Task: estimate the r²SCAN+rVV10 result for Ir2 Nb1 Sb1 [Fm-3m, cubic].
Answer: volume of the unit cell (Z = 4) 270.1 Å³

Q: What does rev-vdW-DF2 give for rock-salt LaS [Fm-3m, cubic]?
A: The volume of the unit cell is 200.1 Å³ and the number of formula units Z is 4.

Task: estimate the MACE-MPA-0+D3(BJ) (machine-learned potential) result for Al1 As4 Ga3 In2 Sb2 [Cm, monoclinic].
Answer: volume of the unit cell 637.9 Å³, number of formula units Z 2 and volume per atom 26.58 Å³

Q: What does GFN1-xTB (tight binding) give for C5 Si4 Ta1 [Cm, monoclinic]?
A: The volume of the unit cell is 236.0 Å³ and the number of formula units Z is 2.

Task: estimate the HSE06 result for Au1 Hf4 Pt3 [Pm, monoclinic].
Answer: volume of the unit cell (8 atoms) 151.7 Å³

Q: What does rev-vdW-DF2 give for Bi1 I6 Te1 [R3, rhombohedral]?
A: The volume of the unit cell (hexagonal axes, 24 atoms) is 997.9 Å³.

Task: estimate the PET-MAD-S 1.6 (machine-learned potential) result for Br4 Ge1 Li2 [I4/mmm, tetragonal].
Answer: volume of the unit cell 416.7 Å³ and number of formula units Z 2

Task: estimate the PBEsol result for Ge1 Si1 Ti1 Zr1 [Pm, monoclinic].
Answer: volume of the unit cell 131.9 Å³, number of formula units Z 2 and volume per atom 16.49 Å³

Q: What does PBEsol give for Cr1 Ti1 V2 [P4/mmm, tetragonal]?
A: The volume of the unit cell is 52.61 Å³, the number of formula units Z is 1 and the volume per atom is 13.15 Å³.

Task: estimate the r2SCAN result for Cu22 Yb6 Zn1 [Fm-3m, cubic].
Answer: volume of the unit cell 1743 Å³ and number of formula units Z 4

Task: estimate the HSE06+D3 result for Al1 P1 Se1 Zn1 [R3m, rhombohedral].
Answer: volume of the unit cell (hexagonal axes, 12 atoms) 250.4 Å³

Q: What does MACE-MPA-0 (machine-learned potential) give for InGa3As4 [P3m1]?
A: The volume of the unit cell is 404.2 Å³ and the number of formula units Z is 2.

Q: What does r2SCAN give for Ba2 In1 Pd2 [Immm, orthorhombic]?
A: The volume of the unit cell is 284.4 Å³, the number of atoms in the cell is 10 and the volume per atom is 28.44 Å³.

Task: estimate the PBE result for Cd2 S1 Se1 [P3m1, trigonal].
Answer: volume of the unit cell 111.7 Å³ and number of formula units Z 1

Task: estimate the MACE-MPA-0 (machine-learned potential) result for Mo1 O2 [Pa-3, cubic].
Answer: volume of the unit cell (12 atoms) 136.0 Å³

Task: estimate the PBE result for In2 Ni3 Sb2 [C2/m, monoclinic].
Answer: volume of the unit cell 258.4 Å³, number of atoms in the cell 14 and volume per atom 18.45 Å³